Calculated properties

- magnesium cyanamide (MgCN2) (No. 194): HSE06 hybrid DFT calculated minimum direct band gap 5.421 eV
- CsTi2Cl7 (P21/m), at 300 K: r2SCAN+U+rVV10 lattice contribution to the thermal conductivity along a within one grain of size 100 nm 0.39 W/m-K, lattice contribution to the thermal conductivity along b within one grain of size 100 nm 1.2 W/m-K, grain-interior phonon thermal conductivity parallel to c at 100 nm grain size 0.50 W/m-K
- tin selenide (SnSe) (No. 156): rVV10 (remark: doubtful: it relaxed to a cell whose proportions differ from the given one's by over 8%) minimum optical phonon frequency ω_min at the Γ point (imaginary modes negative) 128.6 cm^-1
- germanium difluoride (GeF2) (No. 62), (110) slab, outermost layer Ge, subsurface F, from the bulk band edges: HSE06 hybrid DFT surface ionisation energy 7.6 eV
- WC-type molybdenum monocarbide, 600 K: r2SCAN meta-GGA upper cut-off frequency enclosing 50% of the integrated spectral thermal conductivity κ(ω) 181 cm^-1, upper cut-off frequency enclosing 90% of the integrated spectral thermal conductivity κ(ω) 255 cm^-1
- Ba2AgSi3 (Fddd), Ga on Si's site, site 32h at 0.11 0.3 0.88: r2SCAN with HSE06 band edges trap level E_t − E_v (0/-) 0.06 eV, trap depth E_c − E_t (0/-) 0.11 eV
- AgHfIn2 (No. 123): r2SCAN meta-GGA plasma frequency 4.93 eV, root-mean-square Fermi velocity 6.49 ×10⁵ m/s, interconnect figure of merit ρλ 14.3 ×10⁻¹⁶ Ω m², min. plasma freq. 4.75 eV, highest plasma frequency ω_p in any direction 5.02 eV, ρ × λ (best axis) 14.2 ×10⁻¹⁶ Ω m²
- Ga2In9Mg (No. 123): r2SCAN meta-GGA g(E_F) 0.37 per eV per atom
- GeO4V (No. 109), 600 K: r2SCAN+U Λ_median of heat-carrying phonons 16 nm, median group speed of heat-conducting phonon modes 4.4 km/s, median lifetime of heat-carrying phonons 3.4 ps
- zirconia (ZrO2) (No. 85): r2SCAN meta-GGA E above hull 48 meV/atom, E_coh 7.48 eV/atom, mass per unit volume 6.23 g/cm3 [lab value: ZrO2 (phase not stated): cohesive energy = 7.6 eV per atom, density = 5.9 g/cm³]
- HfZrCSb (P-6m2): r2SCAN-L DOS within ~0.2 eV of E_F 0.489 states/eV per atom
- cubic PbS(100) on cubic GaAs(100), lattice match 2: r2SCAN+rVV10 work of separation per unit area 0.777 J/m2, smallest cross-interface atomic separation 2.36 angstrom, dipole potential step across the interface -0.930 eV
- AgBiS4Sb (No. 74): r2SCAN+rVV10 resistivity–mean free path product along the worst axis 43.2 ×10⁻¹⁶ Ω m²
- cubic SrO(100) on orthorhombic Y3TaO7(010): r2SCAN+rVV10 work of separation per unit area 0.926 J/m2, smallest cross-interface atomic separation 2.24 angstrom, dipole potential step across the interface -1.63 eV
- AlHf2Sn (No. 11): r2SCAN meta-GGA Im ε_inter at ħω = 3 eV 14, Im ε_inter at ħω = 5 eV 12
- Cd2P3I (C2/c): r2SCAN meta-GGA electron Fröhlich parameter α_e 0.841, e⁻ polaron binding energy 12 meV, conduction-band polaron mass 0.34 m_0, α_h 1.17, hole polaron binding energy 17 meV, m* (hole polaron) 0.70 m_0
- Ag2GeSTe2 (No. 36): DFT (PBEsol) average volume per atom 27 A^3/atom
- As2MnPd7 (No. 139): r2SCAN meta-GGA elastic tensor component C11 203 GPa, elastic tensor component C12 131 GPa, elastic tensor component C13 133 GPa, elastic tensor component C33 193 GPa, elastic tensor component C44 59.1 GPa, elastic tensor component C66 56.5 GPa
- FeMn11O48P12 (No. 6): r2SCAN+U calculated band gap 1.5 eV
- ScZn12 (No. 139): r2SCAN meta-GGA (remark: without LO-TO splitting) maximum zone-center phonon frequency (no LO-TO splitting) 276 cm^-1
- F5RbSe (No. 62): r2SCAN meta-GGA vibrational contribution to the free energy at 50 K 45 meV/atom, vibrational contribution to the free energy at 100 K 41 meV/atom, vibrational contribution to the free energy at 200 K 22 meV/atom, vibrational contribution to the free energy at 298 K -6 meV/atom, vibrational contribution to the free energy at 600 K -130 meV/atom, vibrational contribution to the free energy at 1000 K -353 meV/atom
- Ca5Pd2Au (I4/mcm), (101) surface, ending in Ca over Ca and Pd: r2SCAN meta-GGA electron work function 2.7 eV
- Co3MnNi3Ru (No. 38): DFT (PBEsol) E_form 0.1 eV/atom
- rock-salt BaSe (Fm-3m): r2SCAN+rVV10 and r2SCAN electron Fröhlich parameter α_e 2.09, e⁻ polaron binding energy 47 meV, conduction-band polaron mass 0.65 m_0, α_h 2.78, hole polaron binding energy 63 meV, m* (hole polaron) 1.5 m_0
- Fe4Pt5 (No. 139): r2SCAN meta-GGA reflectivity at 450 nm 62 %, reflectivity at 550 nm 64 %, reflectivity at 633 nm 65 %, reflectivity at 650 nm 64 %
- Ca2Pt3O8 (R-3m), interstitial Ca: r2SCAN with HSE06 band edges (remark: further charges may be stable) trap level E_t − E_v (2+/0) 1.53 eV, trap depth E_c − E_t (2+/0) 1.39 eV
- InAl3Sb4 (I-42m), -2% biaxial strain in the (100) plane: DD-r2SCANH calculated minimum direct band gap 1.721 eV
- Ir2MoTi3 (No. 164): MACE-MPA-0 (machine-learned potential) average volume per atom 15 A^3/atom
- CuHg2BS4 (I-4): r2SCAN meta-GGA E_form -0.3 eV/atom
- Al4Au3Ba2Pd (No. 115): r2SCAN meta-GGA barium 5d density of states at the Fermi energy per eV per barium atom 0.67, palladium 4d density of states at the Fermi energy per eV per palladium atom 0.20, gold 5d density of states at the Fermi energy per eV per gold atom 0.098, aluminum 3p density of states at the Fermi energy per eV per aluminum atom 0.71
- Br12Ca5Mn (No. 12): r2SCAN+U+rVV10 shifted to the HSE06 gap refractive index along c* at a wavelength of 589 nm 1.81, RI at 589 nm (along a) 1.84, refractive index n_b at 589 nm 1.84
- Tl2GeF6 (Fm-3m): LAK calculated largest energy gap near the Fermi level 5.243 eV, calculated occupied-unoccupied gap 5.243 eV